Simulation summary

orthorhombic Zr4AuZn3 [Pmm2] by DFT-r2SCAN => E_above_hull 51 meV atom⁻¹, cohesive energy (E_coh) 4.17 eV atom⁻¹, density of states at the Fermi energy 0.83 per eV per atom, bare electronic specific heat coefficient γ 15.60 mJ/(mol K²), crystallographic density Dx 8.20 g/cc, ΔHf (incl. SOC) -0.356 eV atom⁻¹
hexagonal YScCSe [P-6m2] by DFT-r2SCAN => E_above_hull 37 meV atom⁻¹, cohesive energy (E_coh) 5.93 eV atom⁻¹, density of states at the Fermi energy 0.016 per eV per atom, bare electronic specific heat coefficient γ 0.16 mJ/(mol K²), crystallographic density Dx 5.09 g/cc
Cu5Ge [Cmmm] by DFT-r2SCAN => lattice vibrational entropy at 50 K 17.4 J/(mol K), lattice vibrational entropy at 100 K 67.2 J/(mol K), lattice vibrational entropy at 200 K 150.0 J/(mol K), lattice vibrational entropy at 298 K 205.8 J/(mol K), lattice vibrational entropy at 600 K 307.8 J/(mol K), lattice vibrational entropy at 1000 K 383.4 J/(mol K)
orthorhombic La5Co2Al2 [Pbam] by DFT-r2SCAN => E_above_hull 46 meV atom⁻¹, cohesive energy (E_coh) 4.24 eV atom⁻¹, density of states at the Fermi energy 0.63 per eV per atom, bare electronic specific heat coefficient γ 13.32 mJ/(mol K²), crystallographic density Dx 6.26 g/cc
Zr3Ti3Ge2Si [P-62m] by DFT-r2SCAN => E_above_hull 0.0 meV atom⁻¹, cohesive energy (E_coh) 5.69 eV atom⁻¹, density of states at the Fermi energy 0.53 per eV per atom, bare electronic specific heat coefficient γ 11.34 mJ/(mol K²), crystallographic density Dx 6.07 g/cc
CaBeP [P63/mmc] by DFT-r2SCAN => E_above_hull 93 meV atom⁻¹, cohesive energy (E_coh) 3.95 eV atom⁻¹, density of states at the Fermi energy 0.38 per eV per atom, bare electronic specific heat coefficient γ 2.67 mJ/(mol K²), crystallographic density Dx 2.61 g/cc
monoclinic Y2ZnRuO6 [P21/c] by PET-OMat, harmonic, on a structure that the potential relaxed and DFT didn't => upper-to-lower edge frequency ratio of the lowest phonon band gap (machine-learning potential, 1 if no gap) 1.03, EZP (ML potential) 58.4 meV atom⁻¹, vibrational entropy at 298 K from a machine-learning potential 211 J/(mol K)
tetragonal Sr2AuAl7 [P-4m2] by DFT-r2SCAN => E_above_hull 44 meV atom⁻¹, cohesive energy (E_coh) 3.58 eV atom⁻¹, density of states at the Fermi energy 0.23 per eV per atom, bare electronic specific heat coefficient γ 5.3 mJ/(mol K²), crystallographic density Dx 4.29 g/cc, ΔHf (incl. SOC) -0.371 eV atom⁻¹